Computed values

## Al3Te6Y in P-31c, (21-31) surface plane
r2SCAN+rVV10 results
surface energy σ: 0.4 J m⁻²

## Mg6PtAg2 in P-3m1, (10-10) surface, 4.1 Å film
r²SCAN results
surface energy σ: 1.0 J m⁻²

## SiW2 in I4/mcm, (332) surface plane
r²SCAN results
surface energy σ: 2.7 J m⁻²

## AlCo2Ge in P-6m2, (10-12) surface plane
r²SCAN results
surface energy σ: 1.5 J m⁻²

## cubic GeTe in Fm-3m, (311) surface plane
r2SCAN+rVV10 results
surface energy σ: 0.4 J m⁻²

## IrNi in R-3m, (10-10) surface, 5.3 Å film
r²SCAN results
surface energy σ: 2.6 J m⁻²

## PRuTi in P-62m, (10-10) surface plane, film 21.5 angstroms in thickness
MACE-MPA-0 (machine-learned potential) results
surface energy σ: 2.1 J m⁻²

## Pd5Sn2 in Pnma, (100) surface plane
r²SCAN results
surface energy σ: 1.3 J m⁻²

## BiSe2 in P-3m1, (01-12) surface plane
r2SCAN+rVV10 results
surface energy σ: 0.2 J m⁻²

## BaInSnZn2 in P4/nmm, (100) surface plane, film 4.6 angstroms in thickness
vdW-DF-C09 results
remark: doubtful: it includes the strain energy of another functional's geometry
surface energy σ: 1.0 J m⁻²

## BI3 in P63/m, (21-31) surface plane
r2SCAN+rVV10 results
surface energy σ: 0.1 J m⁻²

## Pd4Si6Y5 in Immm, (001) surface plane, terminated by Y over 2 Pd
r²SCAN results
surface energy σ: 1.6 J m⁻²

## ordered Cd0.5Hg0.5S in R-3m, (10-10) surface plane, film 4.7 angstroms in thickness
SG4 results
surface energy σ: 0.5 J m⁻²

## SnV3 in Cmcm, (110) surface plane, terminated by Sn over V
r²SCAN results
surface energy σ: 1.4 J m⁻²

## CuHf4Si4 in C2/m, (20-1) surface plane
r²SCAN results
surface energy σ: 2.0 J m⁻²

## Al2OTi6 in P-3m1, (0001) surface plane, film 18.5 angstroms in thickness
PBEsol+U results
remark: doubtful: it includes the strain energy of another functional's geometry
surface energy σ: 2.2 J m⁻²

## CNZr4 in Imma, (011) surface plane, terminated by half a plane of N over 4 Zr
r²SCAN results
surface energy σ: 1.9 J m⁻²

## Gd5O12Ru2 in C2/m, (310) surface plane
r²SCAN results
surface energy σ: 1.3 J m⁻²